Computed values

With r2SCAN + spin-orbit coupling, we obtain for holes in Y2Ti2O7 (Cmc21) (remark: The holes are so heavy that they may hop rather than move in bands, which the calculation assumes) a S at carrier concentration 1e+18 cm⁻³ and T = 300 K of 774 uV/K, a S at carrier concentration 1e+19 cm⁻³ and T = 300 K of 576 uV/K, a S at carrier concentration 1e+20 cm⁻³ and T = 300 K of 379 uV/K and a S at carrier concentration 1e+21 cm⁻³ and T = 300 K of 189 uV/K.

Calculations on cubic BaCuAs (P213, No. 198) with r2SCAN+rVV10 yield a VB1–VB2 splitting of 0.00 eV.

With r2SCAN, we obtain for tetragonal Hf2RuIr (P4/mmm, No. 123) a reflectivity at 450 nm of 42 %, a reflectivity at 550 nm of 42 %, a reflectivity at 633 nm of 51 % and a reflectivity at 650 nm of 51 %.

With r2SCAN, we obtain for orthorhombic Ti9Ta4Al11 (Cmmm, No. 65) a cell volume per atom of 16.4 Å^3/atom.

With r2SCAN, we obtain for a self-localized hole in orthorhombic YCuS2 (Pnma, No. 62) (remark: no self-trapped carrier was found) a trapping energy E_trap of 0.00 eV.

Calculations on Ba2Cd (I4/mmm) with r2SCAN+rVV10 yield a perceptual lightness L* of 78, an a* coordinate in CIELAB color space of 2, a CIE b* of 8 and a C* value in CIELAB color space of 8.

With r2SCAN+rVV10, we obtain for BaO(100) grown on tetragonal BaTiO3(110), lattice match 2 an interface separation energy of 0.605 J/m^2, a shortest film–substrate distance of 2.56 Å and an interfacial dipole energy of -1.18 eV.

With r2SCAN with HSE06 band edges, we obtain for Al on Zn's site in inverse spinel Zn2SnO4 (Imma) (site 4c at 0.25 0.25 0.25, in the growth that favours it most) (remark: further charges may be stable) an energy of formation for net charge +1 with the electron chemical potential at the VBM of -2.32 eV.

With r2SCAN, we obtain for monoclinic Sc6BiP2Se3 (C2/m, No. 12) an average atomic basin volume of scandium from Bader analysis of 11.4 Å3, an average atomic basin volume of bismuth from Bader analysis of 35.5 Å3, an average atomic basin volume of phosphorus from Bader analysis of 28.6 Å3 and an average atomic basin volume of selenium from Bader analysis of 30.4 Å3.

Calculations on monoclinic Ba2Mg5Zn4 (C2/m, No. 12) with r2SCAN yield a width of the energy range where the principal components of Re ε differ in sign of 0.00 eV and an average imaginary part of the interband relative permittivity (800–2500 nm) of 46.

Calculations on orthorhombic CaAu10Zn2 (Fmmm, No. 69) with r2SCAN yield a mass per unit volume of 14.90 g cm⁻³, an E_hull (compound itself excluded from the hull) of 22 meV per atom, a cohesive energy per atom of 3.29 eV per atom and a DOS(EF) of 0.27 per eV per atom.

Calculations on monoclinic Pb2PaBr8 (C2/m, No. 12) with r2SCAN+rVV10 shifted to the HSE06 gap yield a n∞ of 1.97, an ε_inf of 3.87, a real refractive index (589 nm) of 2.02, a long-wavelength Δn of 0.114, a refractive-index anisotropy at 589 nm of 0.124 and a constringence of 26.

Calculations on orthorhombic Fr2RbMnO4 (Imm2, No. 44) with r2SCAN + spin-orbit coupling yield a Mn orbital magnetic moment (spin quantization axis along b) of -0.021 Bohr magnetons.

Calculations on rhombohedral Zn2Ti5N4 (R-3m, No. 166) (spin polarization neglected) with r2SCAN yield a cell volume per atom of 11.3 Å^3/atom.

With r2SCAN+rVV10, we obtain for monoclinic Hf4S5 (Cm, No. 8) a mass per unit volume of 8.77 g cm⁻³, an E_hull (compound itself excluded from the hull) of 15 meV per atom, a cohesive energy per atom of 6.43 eV per atom and a DOS(EF) of 0.27 per eV per atom.

Calculations on hexagonal MoN (P63/mmc, No. 194) (evaluated at temperature T = 600 K) with r2SCAN (remark: metallic, and in good metals electrons carry most of the heat; by r2SCAN, their part is 39 W/(m K) at 300 K; the lattice part leaves out scattering by electrons, so may be too high) yield a phononic part of the thermal conductivity of 12 W/(m K), an isotopically pure κph of 13 W/(m K), a κ_lat (grain size 100 nm) of 9.5 W/(m K), a phonon thermal diffusivity of 3.1 mm²/s, an isochoric heat capacity per unit volume of 3.85 MJ/(m³ K) and an anharmonic phonon line width in % of frequency (heat-capacity-weighted average) of 1.9.

Calculations on a (001) slab of monoclinic SnSi2O6 (C2, No. 5) with r2SCAN yield an E_vac − E_VBM of 8.61 eV.

With r2SCAN+rVV10, we obtain for rhombohedral Ac2BiI2 (R-3m, No. 166) a DOS(EF) (with SOC) of 0.34 per eV per atom.

With r2SCAN, we obtain for cubic Ac2Pd6Si (Fm-3m, No. 225) a cell volume per atom of 19.8 Å^3/atom.

Calculations on monoclinic Sc5O2 (C2/c, No. 15) with MS0 (remark: doubtful: it includes the strain energy of another functional's geometry) yield a formation energy from the elements of -1.73 eV per atom.

With r2SCAN, we obtain for orthorhombic HfZrBi2S2 (Imm2, No. 44) a cell volume per atom of 23.7 Å^3/atom.

Calculations on orthorhombic Zr2WMn2Fe (Cmcm, No. 63) (double counting: fixed, bands: r2scan, kelvin: 600) with r2SCAN+DMFT at 600 K with a fixed double counting yield a magnetic-ion PDOS normalized to the total DOS at the poorer DMFT gap edge (0 when the gap is absent or determined by a wide band) of 0.00 %.

Calculations on monoclinic Sr2Ca2Mg2P2BiSb (Cm, No. 8) with HSE06 yield a cell volume per atom of 29.0 Å^3/atom.

Experimentally, bulk CuI (sphalerite, F-43m) has a band gap of 3.06 eV (298 K). With rVV10, we obtain for a sheet of CuI (P-3m1) (3 layers) a computed direct band gap of 1.511 eV.

Calculations on Si0.67Al0.33O0.48N0.9 glass with r2SCAN+rVV10 (remark: a learned potential made the glass) yield a dens. of 3.00 g cm⁻³.

Calculations on RbBaNbSe4 (P21/m) with r2SCAN+rVV10 yield an EFG tensor eigenvalue Vzz for Rb of 0.96 ×10²¹ V/m², a (Vxx − Vyy)/Vzz at the Rb site of 0.40, a Rb quadrupolar coupling constant CQ (absolute value) of 3.11 MHz, a highest zero-field quadrupole resonance frequency of the Rb nuclei of 1.59 MHz, an EFG tensor eigenvalue Vzz for Ba of -5.54 ×10²¹ V/m² and a (Vxx − Vyy)/Vzz at the Ba site of 0.90.

Calculations on C17H13BF2N2O (P-1) with r2SCAN+rVV10 yield an EFG tensor eigenvalue Vzz for B of 0.128 ×10²¹ V/m², a (Vxx − Vyy)/Vzz at the B site of 0.64, a B quadrupolar coupling constant CQ (absolute value) of 0.126 MHz, a highest zero-field quadrupole resonance frequency of the B nuclei of 0.067 MHz, an EFG tensor eigenvalue Vzz for O of 13.6 ×10²¹ V/m² and a (Vxx − Vyy)/Vzz at the O site of 0.18.

With r2SCAN, we obtain for monoclinic Y2Ru2Sn2C (C2/m, No. 12) an EFG tensor eigenvalue Vzz for Sn of 14.1 ×10²¹ V/m², a (Vxx − Vyy)/Vzz at the Sn site of 0.22, an EFG tensor eigenvalue Vzz for C of -3.71 ×10²¹ V/m² and a (Vxx − Vyy)/Vzz at the C site of 0.25.

Calculations on tetragonal HfRhAuZn (I-4m2, No. 119) with r2SCAN yield a bare plasma frequency ωpl of 1.91 eV, a Fermi velocity vF (rms) of 4.66 ×10⁵ m/s, a resistivity–mean free path product (ρλ) of 69.1 ×10⁻¹⁶ Ω m², a minimum plasma energy ħω_p of 1.90 eV, a largest intraband plasma frequency of 1.92 eV and an electrical resistivity times electron mean free path (ρ·λ) for transport along the best axis of 59.1 ×10⁻¹⁶ Ω m².

With SevenNet-0 (machine-learned potential), we obtain for Ru2AgCu4 (R3m) a cell volume per atom of 13.5 Å^3/atom.

With r2SCAN+rVV10 with HSE06 band edges, we obtain for C2/c Y2GeO5(20-1) on Cc Ga2Se3(010) a band offset VBM(Y2GeO5) − VBM(Ga2Se3) of -2.92 eV and a band offset CBM(Y2GeO5) − CBM(Ga2Se3) of 0.888 eV.

With r2SCAN with HSE06 band edges, we obtain for a substitutional phosphorus impurity at the silicon site in tetragonal Cu2BeSiS4 (I-42m, No. 121) a (1+/0) thermodynamic transition level above the valence band edge of 1.20 eV, a donor ionization energy (1+/0) of 1.51 eV, an acceptor ionization energy (0/1-) of 1.44 eV, a (0/1-) thermodynamic transition level below the conduction band edge of 1.27 eV, a (1-/2-) thermodynamic transition level above the valence band edge of 2.58 eV and a (1-/2-) thermodynamic transition level below the conduction band edge of 0.13 eV.